K2HfF6 (C2/c), conduction electrons by HSE06+SOC -> largest ratio of power factor to scattering time at room temperature 6.3 ×10¹⁰ W/(m K² s), largest ratio of power factor to scattering time at 600 K 10 ×10¹⁰ W/(m K² s), largest ratio of power factor to scattering time at 900 K 9.9 ×10¹⁰ W/(m K² s)
WSTe/hafnium diselenide bilayer by r2SCAN+rVV10 (remark: unreliable, as it has next to no gap) -> areal binding energy 16.4 meV/Å², vdW gap width 3.68 Å
Mg8Ir2Pt (Immm) by r2SCAN -> density of states at the Fermi level with spin-orbit coupling 0.36 per eV per atom, E_coh with spin-orbit coupling 3.28 eV per atom
Sr2ZnRhO6 (Fm-3m) by r2SCAN -> magnitude of e²qQ/h at the O site 5.87 MHz, highest O NQR frequency 1.76 MHz
YTiSi2O7 (C2) by r2SCAN+U and HSE06 (remark: signs depend on the cell's orientation) -> piezoelectric constant d34 -12.6 pC/N, piezoelectric constant d36 10.7 pC/N
(100) TiTaMoGa surface (P4mm), MoGa termination above TiTa by r2SCAN -> vacuum work function 3.70 eV
Zn10Ti19O48 (P2/m) by HSE06 -> density 4.38 g/cm3, energy above the convex hull of competing phases 56 meV per atom
LiRbNa2Se2 (P4mm) by PBEsol (remark: without LO-TO splitting) -> ω_max(Γ) 312 cm-1
CuBC4N4 (P-43m) by r2SCAN (remark: signs depend on the cell's orientation) -> second-order NLO tensor element d14 -20.3 pm/V
Th5SnO12 (Pca2_1) by HSE06 -> calculated energy gap 4.08 eV
NaLaTi2O6 (R3), (11-20) surface by r2SCAN -> specific surface energy 1.19 J/m^2
ordered Ga0.5Al0.5N (P3m1) by HSE06, with r2SCAN's spin-orbit correction -> calculated absorber energy bandgap (E_g) in the photodiode 4.25 eV
VW2B4 (Immm) by r2SCAN -> color coordinate L* 81, CIE a* 1, CIE b* 7, C* value in CIELAB color space 7
I4/mmm In(101) on Fd-3m NdMg2(110), fit 3 by r2SCAN+rVV10 -> work of separation per unit area 2.10 J/m^2, shortest film–substrate distance 2.92 Å, junction contact potential 0.768 eV
Pnma CoB(001) on Pnma YAlO3(110) by r2SCAN+rVV10 with HSE06 band edges (remark: this method failed a lab check: a barrier's change between two metals on one substrate) -> φ_Bn 2.80 eV, φ_Bp 4.56 eV
Rb4CePu3S8 (R-3m) by r2SCAN+rVV10 -> average QTAIM atomic volume of Rb 27.9 Å³, average QTAIM atomic volume of Ce 20.5 Å³, average QTAIM atomic volume of Pu 21.0 Å³, average QTAIM atomic volume of S 32.9 Å³
Ti4VO8 (C2/m), neutral missing Ti atom (site 1 of 3), 26-atom cell by PBEsol (remark: doubtful) -> total spin moment m_s of the cell 3.267 μ_B
BaCa2(PO4)2 (R-3) by r2SCAN -> α_e 5.39, electron polaron binding energy 313 meV, average energy of the polar longitudinal-optic modes 54 meV
HfTiO4 (P1) by r2SCAN -> frequency of the strongest IR mode 387 cm-1, highest infrared intensity among the vibrational modes 989 km/mol, infrared intensity sum 9720 km/mol, maximum polar-mode LO frequency ω_LO 810 cm-1
SrFe2OS2 (Pmmn) by r2SCAN+SOC -> MAE density 0.54 MJ/m³, magnetocrystalline anisotropy energy 0.19 meV per magnetic atom
ZrFe4B (P6/mmm) by r2SCAN (remark: metallic, and in good metals electrons carry most of the heat) -> K/G 1.97, longitudinal sound velocity v_L 6.26 km/s, sound velocity v_T (shear mode) 3.45 km/s, average sound velocity 3.84 km/s, characteristic Debye temperature Θ 496 K, minimum lattice thermal conductivity 1.4 W m⁻¹ K⁻¹
Mo12NiAl3 (Pmmm) by r2SCAN -> σ_abs/V for a small spherical nanoparticle in water at λ = 400–700 nm 9.0 μm²/μm³, σ_abs/V for a small spherical nanoparticle in water at λ = 700–1350 nm 3.1 μm²/μm³
alpha-ZnP2 (P4_32_12), Ge substitutional on P, site 8b at 0.18 0.7 0.44 by r2SCAN with HSE06 band edges -> emission FWHM at room temperature for electron capture in charge state 0 0.23 eV
Pb15TiO17 (Pmm2) by r2SCAN+rVV10 -> electron effective mass m* 0.55 m₀
elpasolite Cs2NaCeCl6 by r2SCAN+U -> K/G 1.86, longitudinal sound velocity v_L 3.28 km/s, sound velocity v_T (shear mode) 1.84 km/s, average sound velocity 2.04 km/s, characteristic Debye temperature Θ 190 K, minimum lattice thermal conductivity 0.38 W m⁻¹ K⁻¹
Ba2SmCu3O6 (P4/mmm) by HSE06 (remark: 4f levels left out) -> calculated smallest direct band-gap energy E_g,dir 2.88 eV
Ac2MgMoO6 (P-1) by r2SCAN+U -> hole effective mass along a direction 9° from [1−10] 7.3 m₀, hole effective mass along a direction 13° from [111] 8.2 m₀, m_h* (11° from c*) 14 m₀
elpasolite Rb2NaAlF6 (Fm-3m) by r2SCAN -> density of states effective mass for electrons 0.50 m₀, N_C (300 K) 8.8e+18 cm⁻³, ΔE to next CB 2.23 eV, m_h 7.0 m₀, DOS effective mass m*_DOS (holes) 20 m₀, N_v at room temperature 2.3e+21 cm⁻³
Ti4Co3 (R-3) by r2SCAN -> Co-site V_zz -1.83 ×10²¹ V/m², EFG asymmetry parameter η at the Co site 0.26, magnitude of e²qQ/h at the Co site 18.6 MHz, highest Co NQR frequency 3.96 MHz
Zr2TiS6 (C2/m) by r2SCAN+rVV10 -> high-frequency edge of the phonon DOS 371 cm-1, highest zone-center longitudinal optical phonon frequency 369 cm-1, mean phonon frequency 222 cm-1, Θ_D from the first moment of the phonon DOS 426 K, largest gap in the phonon spectrum 0 cm-1, zero-point vibrational energy 41.3 meV per atom
TlRu2O8 (C2/m) by r2SCAN -> number of electrons in occupied 6s states per Tl atom 1.8, E_F-referenced center of mass of the occupied Tl 6s partial DOS -3.80 eV, number of electrons in occupied 6p states per Tl atom 0.4, E_F-referenced center of mass of the occupied Tl 6p partial DOS -5.55 eV, number of electrons in occupied 4d states per Ru atom 5.1, E_F-referenced center of mass of the occupied Ru 4d partial DOS -7.32 eV
VF3·3H2O (R3m) by r2SCAN+U+rVV10 -> AFM–PM transition temperature T_N 0.94 K, magnetic ordering temperature in the mean-field approximation 1.3 K, paramagnetic Curie–Weiss temperature -1.4 K, energy span of the magnon dispersion 0.35 meV, maximum spin-wave velocity 0.16 km/s, smallest spin wave velocity 0.13 km/s